Simulation summary

With optB86b-vdW, we obtain for ordered CdS0.75Te0.25 (Amm2, orthorhombic) a volume of the conventional unit cell of 442.9 Å³, a number of atoms in the cell of 16 and a volume per atom of 27.68 Å³.
With DFT-LDA, we obtain for Li2NaInCl6 (R3) a conventional cell volume (hexagonal axes) of 614.9 Å³ and a number of formula units Z of 3.
With r2SCAN meta-GGA, we obtain for CdHgZnTe3 (cadmium mercury zinc telluride) (P3m1, trigonal) a cell volume V (6 atoms) of 198.3 Å³.
With PET-MAD-S 1.6 (machine-learned potential), we obtain for fluorite-type SrF2 a unit-cell volume (12 atoms) of 194.6 Å³.
Calculations on CaSnSSe (Pmm2, orthorhombic) with HSE06 hybrid DFT yield a conventional cell volume (Z = 1) of 103.0 Å³.
With r2SCAN meta-GGA, we obtain for Pd5HgIn4 intermetallic (R-3m, rhombohedral) a volume of the conventional unit cell (hexagonal axes) of 523.5 Å³ and a number of formula units Z of 3.
Calculations on GeHf5N8 (I-4, tetragonal) with DFT (PBE) yield a unit-cell volume of 372.3 Å³, a number of atoms in the cell of 28 and a volume per atom of 13.30 Å³.
Calculations on CuSiF6·4H2O (P21/c, monoclinic) with r²SCAN+rVV10 yield a cell volume (40 atoms) of 342.8 Å³ and a volume per atom of 8.570 Å³.
Calculations on Ba2TiNbO6 (barium titanium niobium oxide) (P4/mmm, tetragonal) with SevenNet-0 (machine-learned potential) yield a unit-cell volume (Z = 1) of 137.8 Å³.
Calculations on Li3OBr antiperovskite with DFT (PBEsol) yield a volume of the unit cell (Z = 1) of 60.98 Å³.
With DFT-LDA, we obtain for Ru3Mo3Ni2 (P4mm) a volume of the unit cell of 105.1 Å³ and a number of atoms in the cell of 8.
With r²SCAN+U, we obtain for Ti2WO6 (titanium tungsten oxide) (Pmn21, orthorhombic) a unit cell volume of 780.5 Å³ and a number of formula units Z of 8.
With r2SCAN meta-GGA, we obtain for Pt4GaSb (platinum gallium antimonide) (P4/mmm, tetragonal) a unit cell volume (Z = 1) of 107.4 Å³.
Calculations on In4Sn2SeS (I-4, tetragonal) with DFT-LDA yield a unit cell volume of 497.1 Å³ and a number of formula units Z of 2.
With r2SCAN meta-GGA, we obtain for SrMgAg intermetallic (Fmmm, orthorhombic) a conventional cell volume (Z = 8) of 682.7 Å³.
With PET-OMAD-S (machine-learned potential), we obtain for Ti2ZnAl3 intermetallic (P63/mmc, hexagonal) a cell volume V (Z = 2) of 183.5 Å³ and a volume per atom of 15.29 Å³.
Calculations on Mg6Zr3Sc5 intermetallic (Amm2, orthorhombic) with PET-MAD-S 1.6 (machine-learned potential) yield a volume of the conventional unit cell of 658.1 Å³ and a number of atoms in the cell of 28.
With SevenNet-l3i5 (machine-learned potential), we obtain for RuInF6 (ruthenium indium fluoride) (R-3m, rhombohedral) (remark: not the ground state) a unit-cell volume (hexagonal axes, Z = 3) of 391.8 Å³.
Calculations on La2GaAl2Ge (lanthanum gallium aluminum germanide) (Amm2, orthorhombic) with DFT-LDA yield a cell volume V of 272.9 Å³ and a number of formula units Z of 2.
Calculations on SrAg3Ga2 intermetallic (P6/mmm, hexagonal) with r2SCAN meta-GGA yield a unit-cell volume of 125.1 Å³ and a number of atoms in the cell of 6.
With r2SCAN meta-GGA, we obtain for CaVSb2 (calcium vanadium antimonide) (R3m, rhombohedral) a unit cell volume (hexagonal axes) of 314.8 Å³ and a number of atoms in the cell of 12.
Calculations on AuSn4Sb2 (gold tin antimonide) (C2/m, monoclinic) with r2SCAN meta-GGA yield a unit-cell volume of 409.7 Å³ and a number of atoms in the cell of 14.
Calculations on SrMnSi2O6 (I4/m, tetragonal) with r²SCAN+U yield a volume of the conventional unit cell of 556.4 Å³, a number of formula units Z of 4 and a volume per atom of 13.91 Å³.
With HSE06 hybrid DFT, we obtain for MnB2 (manganese boride) (Cmmm, orthorhombic) (remark: not the ground state; doubtful: it relaxed to a cell whose proportions differ from the given one's by over 8%) a unit cell volume of 53.81 Å³ and a number of formula units Z of 2.